LiIrAl2 (#225); BLYP; unit cell volume: 231.4 Å³; number of formula units Z: 4
ordered Ga0.5In0.5YN2 (#10); MACE-MPA-0 (machine-learned potential); unit cell volume: 104.4 Å³; number of atoms in the cell: 8
V3Mo2Pd (#123); GGA-PBEsol; unit cell volume: 84.33 Å³; number of atoms in the cell: 6; volume per atom: 14.06 Å³
PaP3 (#12); r²SCAN; unit cell volume (16 atoms): 306.6 Å³
BiAuO2 (#15); r²SCAN; unit cell volume (Z = 4): 305.8 Å³
Ca2N2Cl (#15); HSE; unit cell volume (Z = 4): 341.3 Å³
IrWSe5 (#1); r2SCAN+rVV10; unit cell volume (49 atoms): 1073 Å³
AgZn3O4 (#131); r²SCAN; unit cell volume (16 atoms): 200.6 Å³; volume per atom: 12.54 Å³
PdPt4Ni3 (#139); r2SCAN+rVV10; unit cell volume (16 atoms): 216.1 Å³
Na4As3 (#63); r2SCAN+rVV10; unit cell volume: 663.6 Å³; number of formula units Z: 4
LaRu3B2 (P6/mmm); revTPSS; unit cell volume (Z = 1): 80.16 Å³; volume per atom: 13.36 Å³
SiSeS (#98); r2SCAN+rVV10; unit cell volume (Z = 8): 579.1 Å³
LaYO3 (#148); r²SCAN; unit cell volume (hexagonal axes, Z = 6): 481.3 Å³; volume per atom: 16.04 Å³
wurtzite BeO; GGA-PBEsol; unit cell volume: 27.33 Å³; number of atoms in the cell: 4
CuGaCr2Se6 (#146); SevenNet-0 (machine-learned potential) (remark: doubtful: it relaxed to a cell whose proportions differ from the given one's by over 8%); unit cell volume (hexagonal axes): 667.6 Å³; number of formula units Z: 3
Co2NiSi6 (#71); MACE-MPA-0 (machine-learned potential); unit cell volume: 235.3 Å³; number of formula units Z: 2
Rb2PbClF6 (#225); GGA-PBEsol; unit cell volume (40 atoms): 864.9 Å³
ZrO2 (#137); GGA-PBEsol (remark: doubtful: two programs disagree under PBEsol); unit cell volume (6 atoms): 66.59 Å³
K2VBr6 (#12); PET-OMat-S (machine-learned potential); unit cell volume (Z = 2): 588.6 Å³
Dy2FeAl (P63cm); GGA-PBE; unit cell volume: 509.0 Å³; number of formula units Z: 6
ZnHfO3 (#161); r²SCAN; unit cell volume (hexagonal axes): 344.3 Å³; number of atoms in the cell: 30; volume per atom: 11.48 Å³
TiMoCN (R3m); MACE-MPA-0 (machine-learned potential); unit cell volume (hexagonal axes, 12 atoms): 119.1 Å³
Ge3Si3C2 (#8); GGA-PBEsol; unit cell volume: 245.7 Å³; number of formula units Z: 2
AgSi2As3 (Cc); GGA-PBEsol; unit cell volume: 530.1 Å³; number of atoms in the cell: 24
SrPrEuNbO6 (#2); r²SCAN; unit cell volume (Z = 2): 295.6 Å³; volume per atom: 14.78 Å³
TaCoAl2 (#119); MACE-MPA-0 (machine-learned potential); unit cell volume (8 atoms): 116.3 Å³; volume per atom: 14.54 Å³
TiMo3Si2C6 (#156); GGA-PBEsol; unit cell volume: 142.1 Å³; number of formula units Z: 1
Mg4CoNiO6 (#12); GGA-PBEsol; unit cell volume: 221.5 Å³; number of formula units Z: 2; volume per atom: 9.228 Å³
ordered Sn0.75Ge0.25S2 (#10); rev-vdW-DF2; unit cell volume: 266.3 Å³; number of atoms in the cell: 12; volume per atom: 22.19 Å³
L12 PtAu3 (#221); EAM (force field); unit cell volume (4 atoms): 68.99 Å³; volume per atom: 17.25 Å³
TiNi4Au (#216); PET-OMat-S (machine-learned potential); unit cell volume (24 atoms): 301.3 Å³
BaCaTaN3 (#4); r²SCAN; unit cell volume (Z = 2): 226.4 Å³